We ran r2SCAN+rVV10 on C8H12N6O4 [P21/c] and found that its energy above the convex hull is 192 meV/atom, its cohesive energy (E$_{coh}$) is 4.68 eV per atom and its mass density is 1.53 g cm⁻³.
When triclinic HoPSeS$_{3}$ [P$\bar{1}$, #2] is calculated with r2SCAN+rVV10 (remark: 4f levels left out), the energy above the convex hull is 7 meV/atom and the mass density is 4.23 g cm⁻³.
When monoclinic Li$_{2}$Mg$_{5}$H$_{12}$ [C2/m, #12] is calculated with DFT-r2SCAN, the energy above the convex hull is 68 meV/atom, the cohesive energy (E$_{coh}$) is 2.33 eV per atom and the mass density is 1.41 g cm⁻³.
When monoclinic C$_{7}$H$_{6}$O$_{2}$ [P2$_{1}$/c, #14] is calculated with r2SCAN+rVV10, the energy above the convex hull is 215 meV/atom, the cohesive energy (E$_{coh}$) is 5.17 eV per atom and the mass density is 1.47 g cm⁻³.
When Bi2Mo2O7(TeO3)2 [P-1] is calculated with DFT-r2SCAN, the energy above the convex hull is 1 meV/atom, the cohesive energy (E$_{coh}$) is 4.63 eV per atom, the mass density is 6.60 g cm⁻³ and the ΔE$_{f}$ with SOC is -1.548 eV per atom.
Experiment gives SnBr2 (Pnma) a cohesive energy of 193 kcal/mol (298 K), a density of 4.92 g/cm³ and a formation enthalpy of -63.6 kcal/mol, or -0.919 eV/atom (single crystal, 298 K). When SnBr2 [Pnma] is calculated with r2SCAN+rVV10, the energy above the convex hull is 0.0 meV/atom, the cohesive energy (E$_{coh}$) is 2.98 eV per atom, the mass density is 4.95 g cm⁻³ and the ΔE$_{f}$ with SOC is -0.820 eV per atom.
We ran r2SCAN+rVV10 on triclinic TlPuSn$_{2}$Cl$_{8}$ [P$\bar{1}$, #2] and found that its energy above the convex hull is 71 meV/atom, its cohesive energy (E$_{coh}$) is 3.55 eV per atom, its mass density is 4.41 g cm⁻³ and its ΔE$_{f}$ with SOC is -1.563 eV per atom.
Experimentally, MgSO4 (phase not stated) has a cohesive energy of 2708.1 kJ/mol (298.15 K, atomisation enthalpy at 298 K) and a density of 2.96 g/cm³. We ran DFT-r2SCAN on orthorhombic MgSO$_{4}$ [Pnma, #62] and found that its energy above the convex hull is 10 meV/atom, its cohesive energy (E$_{coh}$) is 4.78 eV per atom and its mass density is 2.86 g cm⁻³.
We ran r2SCAN+rVV10 on rhombohedral ordered Cs$_{0.5}$K$_{0.5}$I$_{0.5}$Br$_{0.5}$ [R3m, #160] and found that its energy above the convex hull is 41 meV/atom, its cohesive energy (E$_{coh}$) is 3.01 eV per atom, its mass density is 3.51 g cm⁻³ and its ΔE$_{f}$ with SOC is -1.842 eV per atom.
When tetragonal C$_{8}$H$_{16}$HgMnN$_{12}$S$_{8}$ [I$\bar{4}$, #82] is calculated with r2SCAN+rVV10, the energy above the convex hull is 87 meV/atom, the cohesive energy (E$_{coh}$) is 4.21 eV per atom, the mass density is 2.19 g cm⁻³ and the ΔE$_{f}$ with SOC is -0.176 eV per atom.
As measured, SiO2 (amorphous, fused quartz glass) has a density of 2.2 g/cm³ (293 K). As measured, SiO2 (α-quartz, P3221) has a cohesive energy of 1859 kJ/mol (298 K, enthalpy of atomisation from thermochemical data). We ran DFT-r2SCAN on orthorhombic SiO$_{2}$ [C222, #21] and found that its energy above the convex hull is 13 meV/atom, its cohesive energy (E$_{coh}$) is 6.46 eV per atom and its mass density is 1.91 g cm⁻³.
When monoclinic Li$_{3}$RhO$_{4}$ [C2/m, #12] is calculated with DFT-r2SCAN, the energy above the convex hull is 0.0 meV/atom, the cohesive energy (E$_{coh}$) is 4.30 eV per atom and the mass density is 4.44 g cm⁻³.
We ran r2SCAN+rVV10 on orthorhombic Fr$_{3}$BrF$_{2}$ [Immm, #71] and found that its energy above the convex hull is 39 meV/atom, its mass density is 6.01 g cm⁻³ and its ΔE$_{f}$ with SOC is -2.514 eV per atom.
We ran r2SCAN+rVV10 on monoclinic Sr$_{6}$TeSe$_{5}$ [C2/m, #12] and found that its energy above the convex hull is 13 meV/atom, its cohesive energy (E$_{coh}$) is 4.62 eV per atom, its mass density is 4.61 g cm⁻³ and its ΔE$_{f}$ with SOC is -2.314 eV per atom.
We ran DFT-r2SCAN on orthorhombic Sc$_{2}$Mo$_{3}$O$_{12}$ [Pbcn, #60] and found that its energy above the convex hull is 0.0 meV/atom, its cohesive energy (E$_{coh}$) is 6.14 eV per atom and its mass density is 3.06 g cm⁻³.
We ran r2SCAN+rVV10 on NaAgPuSe3 [Cmcm] and found that its energy above the convex hull is 35 meV/atom, its cohesive energy (E$_{coh}$) is 3.87 eV per atom, its mass density is 6.78 g cm⁻³ and its ΔE$_{f}$ with SOC is -1.189 eV per atom.
We ran r2SCAN+rVV10 on monoclinic AuAsO$_{4}$ [Cc, #9] and found that its energy above the convex hull is 102 meV/atom, its cohesive energy (E$_{coh}$) is 3.77 eV per atom, its mass density is 6.31 g cm⁻³ and its ΔE$_{f}$ with SOC is -0.740 eV per atom.
When orthorhombic CuAlZrS$_{4}$ [Imma, #74] is calculated with DFT-r2SCAN, the energy above the convex hull is 46 meV/atom, the cohesive energy (E$_{coh}$) is 4.85 eV per atom and the mass density is 3.86 g cm⁻³.
When triclinic C$_{17}$H$_{18}$ClNO [P$\bar{1}$, #2] is calculated with r2SCAN+rVV10, the energy above the convex hull is 179 meV/atom, the cohesive energy (E$_{coh}$) is 4.91 eV per atom and the mass density is 1.35 g cm⁻³.
In the lab, NaUO3 (Pnma) shows a density of 7.2 g/cm³ (orthorhombic CaTiO3 type, X-ray density, X-ray powder diffraction). When orthorhombic NaUO$_{3}$ [Pnma, #62] is calculated with r2SCAN+U, the energy above the convex hull is 0.0 meV/atom and the mass density is 7.27 g cm⁻³.
We ran DFT-r2SCAN on K2RuO3(OH)2 [P212121] and found that its energy above the convex hull is 0.0 meV/atom, its cohesive energy (E$_{coh}$) is 4.07 eV per atom and its mass density is 3.10 g cm⁻³.
When monoclinic C$_{4}$H$_{7}$N$_{3}$O$_{3}$ [P2$_{1}$/c, #14] is calculated with r2SCAN+rVV10, the energy above the convex hull is 403 meV/atom, the cohesive energy (E$_{coh}$) is 4.36 eV per atom and the mass density is 1.63 g cm⁻³.
We ran r2SCAN+rVV10 on MgBe2Te3 [Cc] and found that its energy above the convex hull is 45 meV/atom, its cohesive energy (E$_{coh}$) is 3.46 eV per atom, its mass density is 4.57 g cm⁻³ and its ΔE$_{f}$ with SOC is -0.595 eV per atom.
When cubic Rb2KRhH6 [Fm-3m, no. 225] is calculated with DFT-r2SCAN, the energy above the convex hull is 0.0 meV/atom, the cohesive energy (E$_{coh}$) is 2.59 eV per atom and the mass density is 3.39 g cm⁻³.
When monoclinic KBaInSb$_{2}$ [C2/m, #12] is calculated with r2SCAN+rVV10, the energy above the convex hull is 69 meV/atom, the cohesive energy (E$_{coh}$) is 3.01 eV per atom, the mass density is 4.44 g cm⁻³ and the ΔE$_{f}$ with SOC is -0.737 eV per atom.
We ran DFT-r2SCAN on Na2Mg5(PO4)4 [P-1] and found that its energy above the convex hull is 0.0 meV/atom, its cohesive energy (E$_{coh}$) is 5.36 eV per atom and its mass density is 3.01 g cm⁻³.
When monoclinic C$_{4}$H$_{6}$CdN$_{8}$S$_{2}$ [P2$_{1}$/c, #14] is calculated with r2SCAN+rVV10, the energy above the convex hull is 290 meV/atom, the cohesive energy (E$_{coh}$) is 4.27 eV per atom and the mass density is 2.46 g cm⁻³.
We ran DFT-r2SCAN on Ac2CuO4 [I4/mmm] and found that its energy above the convex hull is 36 meV/atom, its cohesive energy (E$_{coh}$) is 5.98 eV per atom, its mass density is 8.75 g cm⁻³ and its ΔE$_{f}$ with SOC is -2.790 eV per atom.
In the lab, K2TiSi6O15 (davanite, P-1) shows a density of 2.76 g/cm³. When monoclinic K$_{2}$TiSi$_{6}$O$_{15}$ [Cc, #9] is calculated with DFT-r2SCAN, the energy above the convex hull is 0.0 meV/atom, the cohesive energy (E$_{coh}$) is 6.20 eV per atom and the mass density is 2.68 g cm⁻³.
When orthorhombic Rb$_{3}$IO$_{4}$ [Imm2, #44] is calculated with DFT-r2SCAN, the energy above the convex hull is 77 meV/atom, the cohesive energy (E$_{coh}$) is 3.07 eV per atom, the mass density is 4.26 g cm⁻³ and the ΔE$_{f}$ with SOC is -1.204 eV per atom.
We ran r2SCAN+U on triclinic Li$_{2}$MnV(P$_{2}$O$_{7}$)$_{2}$ [P1, #1] and found that its energy above the convex hull is 2 meV/atom and its mass density is 3.00 g cm⁻³.
In the lab, HfF4 (C2/c) shows a cohesive energy of 5.97 eV per atom (heats of formation), a density of 7.1 g/cm³ and a formation enthalpy of -1931.8 kJ/mol (298 K). We ran DFT-r2SCAN on monoclinic HfF$_{4}$ [P2$_{1}$/c, #14] and found that its energy above the convex hull is 0.0 meV/atom, its cohesive energy (E$_{coh}$) is 6.05 eV per atom, its mass density is 7.17 g cm⁻³ and its ΔE$_{f}$ with SOC is -4.071 eV per atom.